First-principles data

r2SCAN+rVV10 predicts that Pmn21 Ag3AsS4(010) on I-42d CuGaSe2(101) has a work of interfacial separation of 0.393 J m⁻², a minimum distance across the interface d_min of 2.14 Å and an interface dipole potential of 0.0806 eV.